Calculated properties

According to r²SCAN shifted to the HSE06 gap, monoclinic BaNi₂S₄ in P2₁/m, no. 11 has a refractive index at 589 nm (perpendicular to the ab plane) of 3.11, a refractive index at 589 nm (along b) of 3.32 and a refractive index at 589 nm (along a) of 3.91.
At the r²SCAN+rVV10 shifted to the HSE06 gap level, trigonal CsCaNpBr₆ in P3̄1c, no. 163 shows a refractive index at 589 nm (across c) of 1.70 and a refractive index at 589 nm (along c) of 1.68.
According to r²SCAN+rVV10 shifted to the HSE06 gap, monoclinic Na₂LiNpCl₈ in P2/m, no. 10 has a refractive index at 589 nm (along b) of 1.73, a refractive index at 589 nm (at 24° from a) of 1.72 and a refractive index at 589 nm (at 29° from c) of 1.93.
At the r²SCAN+rVV10 shifted to the HSE06 gap level, Sn2OF2 in C2/m shows a refractive index at 589 nm (nearly perpendicular to the ab plane) of 2.23, a refractive index at 589 nm (along b) of 2.28 and a refractive index at 589 nm (at 9° from a) of 2.28.